1. Mo4Pd4Ti3V (I4mm, #107): r²SCAN conventional cell volume 366.0 Å³, number of atoms in the cell 24
2. C6Si5Sn (P-4m2, #115): r²SCAN+D3(BJ) conventional cell volume (Z = 1) 132.7 Å³
3. AlLi2MnTe4 (I-4, #82): GGA-PBE conventional cell volume (Z = 2) 487.7 Å³
4. MnScAlSe4 (P3m1): r²SCAN+rVV10 conventional cell volume (Z = 2) 338.8 Å³, volume per atom 24.20 Å³
5. AuNiPdSn (P3m1, #156): GGA-PBE conventional cell volume (Z = 1) 75.06 Å³
6. Si4TaZr5 (P4/m, #83): r²SCAN+SOC conventional cell volume (Z = 1) 181.6 Å³
7. In3Ni8Y (R3m, #160): r²SCAN conventional cell volume (hexagonal axes, 36 atoms) 501.8 Å³
8. AgAu3In (P3m1, #156): GGA-PBE conventional cell volume 105.7 Å³, number of formula units Z 1
9. N4NbV3 (I4/mmm, #139): GFN1-xTB (tight binding) conventional cell volume 126.7 Å³, number of atoms in the cell 16
10. GaRu3Ti2 (P4/mmm, #123): MACE-MPA-0 (machine-learned potential) conventional cell volume 85.88 Å³, number of formula units Z 1
11. Y2SbSe (R-3m): r²SCAN conventional cell volume (hexagonal axes) 322.6 Å³, number of atoms in the cell 12, volume per atom 26.88 Å³
12. AlCoSn (Pnma, #62): GGA-PBEsol conventional cell volume (12 atoms) 195.0 Å³
13. F6RbRhSr (F-43m, #216): WC conventional cell volume 523.4 Å³, number of formula units Z 4, volume per atom 14.54 Å³
14. Ag3NO3Se (R3c): HSE conventional cell volume (hexagonal axes, Z = 6) 753.5 Å³
15. phenacite-type germanium nitride: GGA-PBEsol conventional cell volume (14 atoms) 175.8 Å³, volume per atom 12.55 Å³
16. Al2InGaSb4 (P-42m): PET-OMat-S (machine-learned potential) conventional cell volume 253.5 Å³, number of formula units Z 1, volume per atom 31.68 Å³